Simulation summary

* SrLaIr (P3m1): PET-MAD-S 1.6 (machine-learned potential) cell volume V 108.9 Å³, number of formula units Z 1, volume per atom 36.31 Å³
* Sr2CdAl7 (P-4m2): MACE-MPA-0 (machine-learned potential) cell volume V 226.0 Å³, number of atoms in the cell 10, volume per atom 22.60 Å³
* orthorhombic Hg1 In2 Se3 (Pmma): r²SCAN+rVV10 cell volume V (12 atoms) 372.8 Å³
* cubic platinum ditelluride (Pa-3): PET-OMat-S (machine-learned potential) cell volume V (12 atoms) 298.5 Å³, volume per atom 24.87 Å³
* orthorhombic Ag7 Co1 (Fmmm): PBEsol cell volume V 511.6 Å³, number of formula units Z 4, volume per atom 15.99 Å³
* tetragonal Ag1 Cu1 Hg1 Si1 Te4 (I-4): r²SCAN cell volume V 475.3 Å³, number of atoms in the cell 16
* monoclinic C4H10 (P2_1/c): rVV10 (remark: doubtful: two programs disagree under rVV10) cell volume V 202.5 Å³, number of atoms in the cell 28
* trigonal Hf1 Se2 Sn1 Te2 (P-3m1): SCAN+rVV10 cell volume V (6 atoms) 174.4 Å³, volume per atom 29.07 Å³
* monoclinic Al3 Ba1 H7 O14 P2 (Cm): r²SCAN+rVV10 cell volume V (Z = 2) 494.1 Å³
* FeHgO (C2/m): PBEsol cell volume V (Z = 4) 189.6 Å³, volume per atom 15.80 Å³
* Mg3Ta2NbPt6 (Cmmm): r²SCAN+SOC cell volume V (Z = 2) 379.1 Å³
* Ba2YCu4O8 (Cmmm): vdW-DF2 cell volume V (30 atoms) 443.1 Å³, volume per atom 14.77 Å³
* trigonal Cs1 F6 Rb1 Tc1 (P-31c): r²SCAN cell volume V (18 atoms) 396.7 Å³
* Tl6SiGeF14 (Cmmm): PBEsol cell volume V 731.9 Å³, number of atoms in the cell 44
* tetragonal Bi2 Ca1 Zn1 (P4/nmm): r²SCAN+rVV10 cell volume V (8 atoms) 216.9 Å³, volume per atom 27.11 Å³
* tetragonal As3 Ca2 Ga1 Pd4 (P-4m2): r²SCAN cell volume V 188.1 Å³, number of atoms in the cell 10
* orthorhombic Ru1 Ta3 (Immm): PET-OMAD-S (machine-learned potential) cell volume V 132.1 Å³, number of formula units Z 2
* orthorhombic Al1 La1 O6 Y2 (Pmn2_1): PBEsol cell volume V (Z = 2) 273.3 Å³
* monoclinic Ge2 Si2 Sn1 (Cm): r²SCAN cell volume V 475.5 Å³, number of atoms in the cell 20
* Ca2LuH7 (P3m1): r²SCANh cell volume V (Z = 1) 107.9 Å³
* triclinic As3 B2 Cs2 O16 P1 Zn2 (P1): LDA cell volume V (26 atoms) 373.7 Å³
* tetragonal Co1 Pt1 Ti2 (P4/mmm): RPBE cell volume V (4 atoms) 59.58 Å³
* tetragonal Fe2 Mn5 Pt7 (P4/mmm): PET-OMat-S (machine-learned potential) (remark: not the ground state) cell volume V (14 atoms) 209.1 Å³
* Na2Ru3O8 (C2/m): r²SCAN cell volume V (Z = 2) 327.6 Å³, volume per atom 12.60 Å³
* orthorhombic Cu1 Mo1 Ru5 W1 (Amm2): SevenNet-0 (machine-learned potential) cell volume V 228.8 Å³, number of formula units Z 2
* orthorhombic Hf1 O8 Sn3 (Pmmm): PET-OMAD-S (machine-learned potential) cell volume V 146.9 Å³, number of atoms in the cell 12
* rhombohedral Al4 As2 In1 P3 (R3m): GFN1-xTB (tight binding) cell volume V (hexagonal axes) 669.8 Å³, number of formula units Z 3
* rhombohedral As2 Ba1 O8 Sr2 (R-3m): HSE06 cell volume V (hexagonal axes) 566.3 Å³, number of atoms in the cell 39
* GaAs5 (Pbam): r²SCAN+rVV10 cell volume V 571.9 Å³, number of formula units Z 4
* orthorhombic Fe4 Ni1 Pt3 (Pmmm): EAM (force field) cell volume V (Z = 1) 98.29 Å³
* tetragonal Co1 Ru1 Si4 (P4/mmm): MACE-MPA-0 (machine-learned potential) cell volume V (Z = 1) 83.65 Å³
* CdI2-type platinum diselenide: r²SCAN+rVV10 (remark: doubtful: it relaxed to a cell whose proportions differ from the given one's by over 8%) cell volume V 63.79 Å³, number of atoms in the cell 3